Calculations on the Mössbauer hyperfine parameters of 189Os in Os₃Eu₂B₅ [C2] with DFT (r2SCAN) yield a ⟨δ⟩ relative to a ¹⁸⁹Ir Mössbauer source of -0.53 mm/s.
Calculations on the 189Os Mössbauer spectrum of Ba2RuOsO6 [R-3m] with DFT (r2SCAN) yield a ⟨δ⟩ relative to a ¹⁸⁹Ir Mössbauer source of 0.07 mm/s.
Calculations on the Mössbauer hyperfine parameters of 189Os in Os₂Ge₃ [Pbcn] with DFT (r2SCAN) yield a ⟨δ⟩ relative to a ¹⁸⁹Ir Mössbauer source of 1.10 mm/s.